DFT results

| Formula | Space group | Case | Theory | Remark | Result |
|---|---|---|---|---|---|
| SrAl(PO₄)₂ | P3̄m1, #164 | - | DFT (r2SCAN) | - | imaginary part of the interband dielectric function at 3 eV 0.08; imaginary part of the interband dielectric function at 5 eV 0.01 |
| In₇PAs₄Sb₂ | R3m, #160 | point defect As_{In}⁰ (site 3 of 7), 42-atom supercell, referenced to the pure elements | optB86b-vdW | doubtful: it includes the strain energy of another functional's geometry | formation energy E_f 1.05 eV |
| K3TbSi2O7 | P63/mcm | - | DFT (r2SCAN) | 4f levels left out | band gap pressure coefficient 27.2 meV/GPa; computed hydrostatic deformation potential of the gap (dE_g/dlnV) -2.61 eV; computed volume deformation potential of the minimum direct band gap -2.61 eV; modulus of hydrostatic compression 96.0 GPa |
| Cd₃Hg₂Se₂Te₃ | Cm, #8 | point defect V_{Te}⁰ (next to 4 Cd), supercell of 30 atoms | TPSSh | - | computed maximum gap around the Fermi energy 1.397 eV; computed highest occupied to lowest unoccupied eigenvalue gap 1.397 eV |
| AgGaSeS | Cc, #9 | - | DFT (r2SCAN) | - | modulus of elasticity in shear 18.6 GPa; Young's modulus 50.7 GPa; Poisson's ratio σ 0.36; crystal density 5.19 g/cc; modulus of hydrostatic compression 60.3 GPa; universal elastic anisotropy (AU) 0.79 |
| ScIr₃B₂ | P6/mmm, #191 | - | DFT (r2SCAN) | - | plasma frequency ωp 3.98 eV; rms electron group velocity at EF 7.63 ×10⁵ m/s; ρ0 × λ 24.5 ×10⁻¹⁶ Ω m²; minimum plasma frequency 3.71 eV; maximum plasma frequency 4.10 eV; figure of merit ρλ along the optimal transport axis 23.0 ×10⁻¹⁶ Ω m² |
| Rb₂MgGeTe₄ | I4̄2m, #121 | - | r2SCAN+rVV10 | - | convex hull distance ΔE_hull 0.0 meV/atom; cohesive energy (E_coh) 3.06 eV atom⁻¹; crystal density 4.67 g/cc; ΔHf (incl. SOC) -0.858 eV atom⁻¹ |
| La₂PrNdO₄Se₃ | Amm2, #38 | - | r2SCAN shifted to the HSE06 gap | 4f levels left out | computed excess of the optical onset over the energy gap 0.10 eV; direct absorption edge (α = 10 μm⁻¹) 2.46 eV; direct optical absorption coefficient α at λ = 589 nm 0.00 per μm; maximum theoretical PV efficiency for a 0.5-micrometer-thick absorber (direct absorption only) 14.1 % |
| EuPdIn₄ | Cmcm, #63 | - | DFT (r2SCAN) | - | Fermi-level DOS projected onto Eu 5d orbitals (per eV per Eu atom) 0.37; Fermi-level DOS projected onto Eu 4f orbitals (per eV per Eu atom) 0.49; Fermi-level DOS projected onto Pd 4d orbitals (per eV per Pd atom) 0.15; Fermi-level DOS projected onto In 5s orbitals (per eV per In atom) 0.065; Fermi-level DOS projected onto In 5p orbitals (per eV per In atom) 0.26 |
| CoCr₃(PO₄)₄ | Pm, #6 | - | r2SCAN+U | - | conduction-band density-of-states effective mass 9.3 m0; conduction band effective density of states Nc at 300 K 7.2e+20 per cm³; energy of the next same-spin conduction band above the lowest conduction band 0.01 eV; exchange splitting between the conduction band minima of the two spin channels 2.83 eV; valence-band hole effective mass 3.7 m0; hole DOS effective mass 3.4 m0 |
| Sc₂Mn₂Sn₂C | C2/m, #12 | - | DFT (r2SCAN) | - | stiffness matrix element C44 60.0 GPa; stiffness matrix element C55 16.8 GPa; stiffness matrix element C66 54.5 GPa; stiffness matrix element C15 -3.7 GPa; stiffness matrix element C25 10.5 GPa; stiffness matrix element C35 -0.2 GPa |
| Rb₆Zn₄Sn₅S₁₇ | I4̄m2, #119 | - | r2SCAN+rVV10 | - | convex hull distance ΔE_hull 13 meV/atom; cohesive energy (E_coh) 3.51 eV atom⁻¹; crystal density 3.37 g/cc; ΔHf (incl. SOC) -0.967 eV atom⁻¹ |
| LaMg₂Al | F4̄3m, #216 | - | DFT (r2SCAN) | - | Fermi-level DOS projected onto La 5d orbitals (per eV per La atom) 0.48; Fermi-level DOS projected onto La 4f orbitals (per eV per La atom) 0.11; Fermi-level DOS projected onto Al 3p orbitals (per eV per Al atom) 0.13 |
| BeV₄Se₈ | F4̄3m, #216 | - | DFT (r2SCAN) | - | volume 19.8 Å³ per atom |
| MgSi₂B₁₂ | Pnma, #62 | - | DFT (r2SCAN) | - | electric field gradient (EFG) Vzz at magnesium nuclei 2.13 ×10²¹ V/m²; EFG asymmetry (Mg) 0.25; magnitude of CQ(Mg) 10.2 MHz; highest pure quadrupole resonance frequency of magnesium 3.03 MHz |
| MgBeSn₂P₄ | I4̄, #82 | point defect O_{P} | r2SCAN with HSE06 band edges | - | emission linewidth at 300 K for electron capture by the 0 charge state 0.39 eV |